Within DFT-PBEsol, V2NAs (space group P63/mmc, no. 194) is found to have a lowest ω_opt(Γ) (< 0 if imaginary) of 111.4 cm^-1. a-Mg–Si–Ta–O–N (24 at.% Mg, 16.4 at.% Si, 4 at.% Ta, 33.4 at.% O and 22.3 at.% N) was studied in DFT-HSE06 (remark: a learned potential made the glass), where its calculated band gap including tail states equals 3.96 eV. TiNiBe4 (space group F-43m, no. 216) was studied in DFT-r2SCAN, where its μ_0M_s equals 0.40 T and its spin polarisation P(EF) equals 74 %. ZrSSe on BiBrTe was studied in r2SCAN+rVV10, where its interfacial binding energy (Eb) equals 12.8 meV/Å^2, its interlayer separation equals 3.54 angstrom and its interface dipole energy equals 0.122 eV. Ag2GeF7 (space group C2/c) was studied in DFT-r2SCAN, where its E_hull equals 63 meV/atom, its E_coh equals 3.50 eV/atom and its crystal density equals 4.34 g/cc. Within HSE06 with spin–orbit coupling, electrons in Cu2S (space group P43212) is found to have a Seebeck coefficient S at T = 600 K and doping concentration 1e+18 cm⁻³ of -445 uV/K, a Seebeck coefficient S at T = 600 K and doping concentration 1e+19 cm⁻³ of -257 uV/K, a Seebeck coefficient S at T = 600 K and doping concentration 1e+20 cm⁻³ of -122 uV/K and a Seebeck coefficient S at T = 600 K and doping concentration 1e+21 cm⁻³ of -74 uV/K. La2Rh3Ir (space group R-3m) was studied in DFT-r2SCAN, where its V/N equals 18.8 Å3/atom. Within r2SCAN with spin–orbit coupling, negative charge carriers (e⁻) in NbIrGe (space group Pnma, no. 62) (remark: The undoped crystal's own electrons and holes change the coefficient by 10 μV/K or more up to 10²¹ per cm³ at 300 K, up to 10²¹ at 600 K and up to 10²¹ at 900 K, and the second set's often at heavier doping and lower temperature too. Those values, of which some even have their sign reversed, hang on the overlap, and on giving electrons and holes the same relaxation time) is found to have a maximum power factor per unit relaxation time (PF/τ) at 300 K of 0.038 ×10¹⁰ W/(m K² s), a maximum power factor per unit relaxation time (PF/τ) at 600 K of 0.48 ×10¹⁰ W/(m K² s) and a maximum power factor per unit relaxation time (PF/τ) at 900 K of 0.85 ×10¹⁰ W/(m K² s).